DFT results

r²SCAN predicts that Ca2NiZn2 in C2/m has a shear modulus μ of 18.1 GPa, a Young's modulus E of 47.9 GPa, a Poisson's ratio of 0.32, a mass per unit volume of 4.13 g cm⁻³, a K of 44.9 GPa and a universal anisotropy factor A_U of 0.63.
r²SCAN gives the (001) surface of LiMnSe2 in I-42d an E_surf of 0.37 J m⁻².
r2SCAN+rVV10 gives GeP in R-3m, #166 (evaluated at temperature T = 600 K) a 50% thermal conductivity accumulation frequency of 77 cm^-1 and a 90% thermal conductivity accumulation frequency of 143 cm^-1.
r2SCAN shifted to the HSE06 gap with spin–orbit coupling predicts that Na3LaBi2S6 in C2/m has a calculated E_onset − E_g of 0.17 eV, a direct absorption onset at α = 10 μm⁻¹ of 2.62 eV, a direct-transition absorption coefficient α(589 nm) of 0.00 per μm and a maximum theoretical PV efficiency for a 0.5-micrometer-thick absorber (direct absorption only) of 12.2 %.
r²SCAN gives Fe4YbP12 in Im-3, #204 a DOS at E_F of 0.32 per eV per atom.
r²SCAN predicts that Ga4AgBa3 in Pmmn, #59 has a mean net atomic charge of Ba from Bader analysis of 1.18 e, a mean net atomic charge of Ag from Bader analysis of -0.70 e and a mean net atomic charge of Ga from Bader analysis of -0.71 e.
r²SCAN predicts that SnMnAg2S4 in I-4, #82 has a shear modulus μ of 14.1 GPa, a Young's modulus E of 39.2 GPa, a Poisson's ratio of 0.39, a mass per unit volume of 4.55 g cm⁻³, a K of 57.4 GPa and a universal anisotropy factor A_U of 1.0. As measured, SnMnAg2S4 (agmantinite, orthorhombic, Pmn21) has a density of 4.574 g/cm³ (natural mineral, from X-ray cell).
r2SCAN+rVV10 gives NpU3Cs4S12 in Im-3m, #229 a Np magnetic moment of 2.91 Bohr magnetons.